First-principles data

a-Si0.67Zr0.18Al0.15O1.925 / r²SCAN+rVV10 (remark: a learned potential made the glass; this method failed its lab check; its conductivities tend to be low) / Allen-Feldman thermal conductivity (600 K): 0.964 W/(m K)
a-Ge0.22Sb0.22Te0.22Se0.34 / r²SCAN+rVV10 (remark: a learned potential made the glass; this method failed its lab check; its conductivities tend to be low) / Allen-Feldman thermal conductivity (100 K): 0.143 W/(m K) / Allen-Feldman thermal conductivity (150 K): 0.150 W/(m K) / Allen-Feldman thermal conductivity (200 K): 0.153 W/(m K) / Allen-Feldman thermal conductivity (250 K): 0.154 W/(m K) / Allen-Feldman thermal conductivity (400 K): 0.156 W/(m K) / Allen-Feldman thermal conductivity (500 K): 0.156 W/(m K)
a-In0.64Ge0.3Sn0.06O1.68 / r²SCAN+rVV10 (remark: a learned potential made the glass; this method failed its lab check; its conductivities tend to be low) / Allen-Feldman thermal conductivity (100 K): 0.413 W/(m K) / Allen-Feldman thermal conductivity (150 K): 0.535 W/(m K) / Allen-Feldman thermal conductivity (200 K): 0.616 W/(m K) / Allen-Feldman thermal conductivity (250 K): 0.672 W/(m K) / Allen-Feldman thermal conductivity (400 K): 0.759 W/(m K) / Allen-Feldman thermal conductivity (500 K): 0.785 W/(m K)
(Ta2O5)0.602(Al2O3)0.25(TiO2)0.148 glass / r²SCAN+rVV10 (remark: a learned potential made the glass; this method failed its lab check; its conductivities tend to be low) / Allen-Feldman thermal conductivity (100 K): 0.350 W/(m K) / Allen-Feldman thermal conductivity (150 K): 0.486 W/(m K) / Allen-Feldman thermal conductivity (200 K): 0.588 W/(m K) / Allen-Feldman thermal conductivity (250 K): 0.665 W/(m K) / Allen-Feldman thermal conductivity (400 K): 0.801 W/(m K) / Allen-Feldman thermal conductivity (500 K): 0.847 W/(m K)
amorphous Sn64W20Al16 oxide / r²SCAN+rVV10 (remark: a learned potential made the glass; this method failed its lab check; its conductivities tend to be low) / Allen-Feldman thermal conductivity (600 K): 0.793 W/(m K)
a-Sb0.15Te0.65S0.2 / r²SCAN+rVV10 (remark: a learned potential made the glass; this method failed its lab check; its conductivities tend to be low) / Allen-Feldman thermal conductivity (100 K): 0.138 W/(m K) / Allen-Feldman thermal conductivity (150 K): 0.143 W/(m K) / Allen-Feldman thermal conductivity (200 K): 0.145 W/(m K) / Allen-Feldman thermal conductivity (250 K): 0.146 W/(m K) / Allen-Feldman thermal conductivity (400 K): 0.147 W/(m K) / Allen-Feldman thermal conductivity (500 K): 0.147 W/(m K)
a-Hf0.88Y0.12O1.94 / r²SCAN+rVV10 (remark: a learned potential made the glass; this method failed its lab check; its conductivities tend to be low) / Allen-Feldman thermal conductivity (100 K): 0.414 W/(m K) / Allen-Feldman thermal conductivity (150 K): 0.573 W/(m K) / Allen-Feldman thermal conductivity (200 K): 0.693 W/(m K) / Allen-Feldman thermal conductivity (250 K): 0.780 W/(m K) / Allen-Feldman thermal conductivity (400 K): 0.920 W/(m K) / Allen-Feldman thermal conductivity (500 K): 0.964 W/(m K)
a-Bi0.43Pb0.37Ba0.2O1.215 / r²SCAN+rVV10 (remark: a learned potential made the glass; this method failed its lab check; its conductivities tend to be low) / Allen-Feldman thermal conductivity (100 K): 0.211 W/(m K) / Allen-Feldman thermal conductivity (150 K): 0.264 W/(m K) / Allen-Feldman thermal conductivity (200 K): 0.300 W/(m K) / Allen-Feldman thermal conductivity (250 K): 0.325 W/(m K) / Allen-Feldman thermal conductivity (400 K): 0.360 W/(m K) / Allen-Feldman thermal conductivity (500 K): 0.371 W/(m K)
a-SiAlOxNy (Si:Al = 88:12, O:N = 34:66) / r²SCAN+rVV10 (remark: a learned potential made the glass; this method failed its lab check; its conductivities tend to be low) / Allen-Feldman thermal conductivity (100 K): 0.490 W/(m K) / Allen-Feldman thermal conductivity (150 K): 0.785 W/(m K) / Allen-Feldman thermal conductivity (200 K): 1.01 W/(m K) / Allen-Feldman thermal conductivity (250 K): 1.18 W/(m K) / Allen-Feldman thermal conductivity (400 K): 1.49 W/(m K) / Allen-Feldman thermal conductivity (500 K): 1.59 W/(m K)
amorphous Si55Sr24Na21 oxide / r²SCAN+rVV10 (remark: a learned potential made the glass; this method failed its lab check; its conductivities tend to be low) / Allen-Feldman thermal conductivity (100 K): 0.373 W/(m K) / Allen-Feldman thermal conductivity (150 K): 0.475 W/(m K) / Allen-Feldman thermal conductivity (200 K): 0.542 W/(m K) / Allen-Feldman thermal conductivity (250 K): 0.589 W/(m K) / Allen-Feldman thermal conductivity (400 K): 0.673 W/(m K) / Allen-Feldman thermal conductivity (500 K): 0.705 W/(m K)
a-Sn0.67Al0.33O1.835 / r²SCAN+rVV10 (remark: a learned potential made the glass; this method failed its lab check; its conductivities tend to be low) / Allen-Feldman thermal conductivity (600 K): 1.05 W/(m K)
amorphous In55Zn24Zr21 oxide / r²SCAN+rVV10 (remark: a learned potential made the glass; this method failed its lab check; its conductivities tend to be low) / Allen-Feldman thermal conductivity (600 K): 0.944 W/(m K)
a-LaScOxNy (La:Sc = 95:5, O:N = 81:19) / r²SCAN+rVV10 (remark: a learned potential made the glass; this method failed its lab check; its conductivities tend to be low) / Allen-Feldman thermal conductivity (100 K): 0.422 W/(m K) / Allen-Feldman thermal conductivity (150 K): 0.541 W/(m K) / Allen-Feldman thermal conductivity (200 K): 0.615 W/(m K) / Allen-Feldman thermal conductivity (250 K): 0.661 W/(m K) / Allen-Feldman thermal conductivity (400 K): 0.726 W/(m K) / Allen-Feldman thermal conductivity (500 K): 0.744 W/(m K)
a-In0.54Sn0.32Ga0.14O1.66 / r²SCAN+rVV10 (remark: a learned potential made the glass; this method failed its lab check; its conductivities tend to be low) / Allen-Feldman thermal conductivity (600 K): 0.910 W/(m K)
amorphous Al60Hf28Si12 oxynitride with 30% N / r²SCAN+rVV10 (remark: a learned potential made the glass; this method failed its lab check; its conductivities tend to be low) / Allen-Feldman thermal conductivity (600 K): 1.17 W/(m K)
(Al2O3)0.538(MgO)0.369(HfO2)0.092 glass / r²SCAN+rVV10 (remark: a learned potential made the glass; this method failed its lab check; its conductivities tend to be low) / Allen-Feldman thermal conductivity (100 K): 0.530 W/(m K) / Allen-Feldman thermal conductivity (150 K): 0.842 W/(m K) / Allen-Feldman thermal conductivity (200 K): 1.08 W/(m K) / Allen-Feldman thermal conductivity (250 K): 1.25 W/(m K) / Allen-Feldman thermal conductivity (400 K): 1.54 W/(m K) / Allen-Feldman thermal conductivity (500 K): 1.63 W/(m K)
a-Zr0.8Hf0.2Ox / r²SCAN+rVV10 (remark: a learned potential made the glass; this method failed its lab check; its conductivities tend to be low) / Allen-Feldman thermal conductivity (100 K): 0.474 W/(m K) / Allen-Feldman thermal conductivity (150 K): 0.678 W/(m K) / Allen-Feldman thermal conductivity (200 K): 0.825 W/(m K) / Allen-Feldman thermal conductivity (250 K): 0.927 W/(m K) / Allen-Feldman thermal conductivity (400 K): 1.09 W/(m K) / Allen-Feldman thermal conductivity (500 K): 1.14 W/(m K)
amorphous Ta35La34Hf31 oxide / r²SCAN+rVV10 (remark: a learned potential made the glass; this method failed its lab check; its conductivities tend to be low) / Allen-Feldman thermal conductivity (100 K): 0.370 W/(m K) / Allen-Feldman thermal conductivity (150 K): 0.495 W/(m K) / Allen-Feldman thermal conductivity (200 K): 0.586 W/(m K) / Allen-Feldman thermal conductivity (250 K): 0.653 W/(m K) / Allen-Feldman thermal conductivity (400 K): 0.761 W/(m K) / Allen-Feldman thermal conductivity (500 K): 0.794 W/(m K)
a-Nb0.55Ga0.45O2.05 / r²SCAN+rVV10 (remark: a learned potential made the glass; this method failed its lab check; its conductivities tend to be low) / Allen-Feldman thermal conductivity (100 K): 0.371 W/(m K) / Allen-Feldman thermal conductivity (150 K): 0.493 W/(m K) / Allen-Feldman thermal conductivity (200 K): 0.578 W/(m K) / Allen-Feldman thermal conductivity (250 K): 0.640 W/(m K) / Allen-Feldman thermal conductivity (400 K): 0.749 W/(m K) / Allen-Feldman thermal conductivity (500 K): 0.785 W/(m K)
amorphous Hf53Al25Zr22 oxide / r²SCAN+rVV10 (remark: a learned potential made the glass; this method failed its lab check; its conductivities tend to be low) / Allen-Feldman thermal conductivity (600 K): 1.08 W/(m K)
a-Si0.55Al0.27B0.11Ti0.07O1.81 / r²SCAN+rVV10 (remark: a learned potential made the glass; the cells have voids; this method failed its lab check; its conductivities tend to be low) / Allen-Feldman thermal conductivity (600 K): 1.08 W/(m K)
a-Si0.15Sb0.15Se0.7 / r²SCAN+rVV10 (remark: a learned potential made the glass; this method failed its lab check; its conductivities tend to be low) / Allen-Feldman thermal conductivity (100 K): 0.119 W/(m K) / Allen-Feldman thermal conductivity (150 K): 0.126 W/(m K) / Allen-Feldman thermal conductivity (200 K): 0.129 W/(m K) / Allen-Feldman thermal conductivity (250 K): 0.130 W/(m K) / Allen-Feldman thermal conductivity (400 K): 0.133 W/(m K) / Allen-Feldman thermal conductivity (500 K): 0.133 W/(m K)
a-Ge0.31Sb0.07Se0.62 / r²SCAN+rVV10 (remark: a learned potential made the glass; this method failed its lab check; its conductivities tend to be low) / Allen-Feldman thermal conductivity (600 K): 0.152 W/(m K)
a-Si–C–N (74 at.% Si, 13 at.% C and 13 at.% N, 2.398 g/cc) / r²SCAN+rVV10 (remark: a learned potential made the glass; this method failed its lab check; its conductivities tend to be low) / Allen-Feldman thermal conductivity (600 K): 0.866 W/(m K)
amorphous Zr54Hf27Al19 oxide / r²SCAN+rVV10 (remark: a learned potential made the glass; this method failed its lab check; its conductivities tend to be low) / Allen-Feldman thermal conductivity (600 K): 1.13 W/(m K)
a-Ge0.33As0.09Te0.58 / r²SCAN+rVV10 (remark: a learned potential made the glass; this method failed its lab check; its conductivities tend to be low) / Allen-Feldman thermal conductivity (100 K): 0.135 W/(m K) / Allen-Feldman thermal conductivity (150 K): 0.140 W/(m K) / Allen-Feldman thermal conductivity (200 K): 0.142 W/(m K) / Allen-Feldman thermal conductivity (250 K): 0.143 W/(m K) / Allen-Feldman thermal conductivity (400 K): 0.144 W/(m K) / Allen-Feldman thermal conductivity (500 K): 0.145 W/(m K)
amorphous As50Ge20Se30 / r²SCAN+rVV10 (remark: a learned potential made the glass; this method failed its lab check; its conductivities tend to be low) / Allen-Feldman thermal conductivity (100 K): 0.150 W/(m K) / Allen-Feldman thermal conductivity (150 K): 0.161 W/(m K) / Allen-Feldman thermal conductivity (200 K): 0.166 W/(m K) / Allen-Feldman thermal conductivity (250 K): 0.168 W/(m K) / Allen-Feldman thermal conductivity (400 K): 0.171 W/(m K) / Allen-Feldman thermal conductivity (500 K): 0.172 W/(m K)
a-In0.67Al0.33O1.5 / r²SCAN+rVV10 (remark: a learned potential made the glass; this method failed its lab check; its conductivities tend to be low) / Allen-Feldman thermal conductivity (600 K): 0.895 W/(m K)
a-Sn0.66W0.18Ge0.16O2.18 / r²SCAN+rVV10 (remark: a learned potential made the glass; this method failed its lab check; its conductivities tend to be low) / Allen-Feldman thermal conductivity (100 K): 0.342 W/(m K) / Allen-Feldman thermal conductivity (150 K): 0.446 W/(m K) / Allen-Feldman thermal conductivity (200 K): 0.516 W/(m K) / Allen-Feldman thermal conductivity (250 K): 0.565 W/(m K) / Allen-Feldman thermal conductivity (400 K): 0.646 W/(m K) / Allen-Feldman thermal conductivity (500 K): 0.672 W/(m K)
a-Zn0.65In0.14Ge0.13Si0.08O1.28 / r²SCAN+rVV10 (remark: a learned potential made the glass; this method failed its lab check; its conductivities tend to be low) / Allen-Feldman thermal conductivity (100 K): 0.443 W/(m K) / Allen-Feldman thermal conductivity (150 K): 0.562 W/(m K) / Allen-Feldman thermal conductivity (200 K): 0.638 W/(m K) / Allen-Feldman thermal conductivity (250 K): 0.688 W/(m K) / Allen-Feldman thermal conductivity (400 K): 0.764 W/(m K) / Allen-Feldman thermal conductivity (500 K): 0.787 W/(m K)
a-In0.53Ge0.28Ga0.19O1.64 / r²SCAN+rVV10 (remark: a learned potential made the glass; this method failed its lab check; its conductivities tend to be low) / Allen-Feldman thermal conductivity (100 K): 0.417 W/(m K) / Allen-Feldman thermal conductivity (150 K): 0.541 W/(m K) / Allen-Feldman thermal conductivity (200 K): 0.622 W/(m K) / Allen-Feldman thermal conductivity (250 K): 0.679 W/(m K) / Allen-Feldman thermal conductivity (400 K): 0.766 W/(m K) / Allen-Feldman thermal conductivity (500 K): 0.793 W/(m K)
amorphous Ti56Nb44 oxide / r²SCAN+rVV10 (remark: a learned potential made the glass; this method failed its lab check; its conductivities tend to be low) / Allen-Feldman thermal conductivity (600 K): 1.11 W/(m K)